With DFT (PBEsol), we obtain for monoclinic K2WO4 (C2/m, monoclinic) a cell volume of 510.5 Å³, a number of formula units Z of 4 and a volume per atom of 18.23 Å³.
Calculations on rhombohedral LuSiO (R-3m, rhombohedral) with B3LYP yield a cell volume (hexagonal axes, Z = 6) of 302.5 Å³.
Calculations on orthorhombic Hf2ZrTaO8 (C222, orthorhombic) with MACE-MPA-0 (machine-learned potential) yield a cell volume (24 atoms) of 337.1 Å³.
With HSE03, we obtain for tetragonal Sc2S (P4/nmm, tetragonal) a cell volume of 122.4 Å³ and a number of atoms in the cell of 6.
With DFT (r2SCAN), we obtain for tetragonal Pt2Au (I4/mmm, tetragonal) a cell volume (Z = 2) of 95.91 Å³.
Calculations on cubic UN (Fm-3m, cubic) with optB86b-vdW yield a cell volume of 113.8 Å³, a number of atoms in the cell of 8 and a volume per atom of 14.23 Å³.
With r2SCAN+rVV10, we obtain for tetragonal Ta2HS (P4/nmm, tetragonal) a cell volume of 103.8 Å³, a number of atoms in the cell of 8 and a volume per atom of 12.97 Å³.
Calculations on triclinic Co4CuAg5Al4 (P-1, triclinic) with EAM (force field) yield a cell volume (Z = 1) of 209.3 Å³.